DFT results

Mg6WO8 (Cmmm, No. 65); r2SCAN; cell volume V 608.4 Å³; number of atoms in the cell 60
Li2MgSnSe4 (I-4, No. 82); LDA; cell volume V 397.0 Å³; number of atoms in the cell 16; volume per atom 24.81 Å³
Mg2SnZn3S3Se3 (P31m, No. 157); PET-OMAD-S (machine-learned potential); cell volume V 282.8 Å³; number of atoms in the cell 12; volume per atom 23.57 Å³
Cd2MgZn3S6 (Pm, No. 6); PET-OMat-S (machine-learned potential); cell volume V 271.4 Å³; number of atoms in the cell 12
Cu2AlGaO4 (P-3m1); PBE; cell volume V (8 atoms) 86.38 Å³
K2NiI6 (P4/mnc, No. 128); r2SCAN+rVV10; cell volume V (18 atoms) 635.2 Å³; volume per atom 35.29 Å³
Sr2CoH5 (I4mm, No. 107); r2SCAN; cell volume V 205.1 Å³; number of formula units Z 2
Ba5Hf3O10(O2) (P2/m, No. 10); r2SCAN+rVV10; cell volume V (20 atoms) 316.8 Å³
Sn2Sc2Te5 (P-3m1, No. 164); rVV10; cell volume V (Z = 1) 290.3 Å³
Mn4AlSi3N8 (P-4, No. 81); r2SCAN; cell volume V 170.1 Å³; number of atoms in the cell 16
rock salt ScN; r2SCAN; cell volume V 91.73 Å³; number of atoms in the cell 8
Co4Ni3Pd (P-6m2, No. 187); PET-OMat-S (machine-learned potential); cell volume V (8 atoms) 91.49 Å³; volume per atom 11.44 Å³
Mg3HfZr2N6 (C2/m, No. 12); r2SCAN; cell volume V (Z = 2) 273.1 Å³
Zr2GeSi3N8 (R-3m); revPBE; cell volume V (hexagonal axes) 446.3 Å³; number of formula units Z 3; volume per atom 10.63 Å³
Mg4ZnS4Te (I-4, No. 82); PBEsol; cell volume V (20 atoms) 471.4 Å³
BiCl3 (P-1, No. 2); r2SCAN+D4; cell volume V 458.1 Å³; number of atoms in the cell 16; volume per atom 28.63 Å³
HfTaNbC3 (P3m1); r2SCAN; cell volume V (6 atoms) 69.47 Å³
LaAg2In2 (I4/mmm, No. 139); PET-OMat-S (machine-learned potential); cell volume V 252.8 Å³; number of atoms in the cell 10
WRu2Al (Fm-3m); BLYP; cell volume V 239.0 Å³; number of formula units Z 4; volume per atom 14.94 Å³
SbGa3P4 (R3m, No. 160); SevenNet-0 (machine-learned potential); cell volume V (hexagonal axes) 541.7 Å³; number of atoms in the cell 24; volume per atom 22.57 Å³
InNbO3 (P4mm); PBEsol (remark: doubtful: it relaxed to a cell whose proportions differ from the given one's by over 8%); cell volume V 75.37 Å³; number of atoms in the cell 5
ZrTaC2 (P4/nmm, No. 129); r2SCAN+SOC; cell volume V 96.02 Å³; number of formula units Z 2
Ag8Al3Ga3 (Pm, No. 6); HSE06; cell volume V 240.6 Å³; number of atoms in the cell 14
Cs2AuBi (Cmcm, No. 63); r2SCAN; cell volume V 713.7 Å³; number of formula units Z 4; volume per atom 44.61 Å³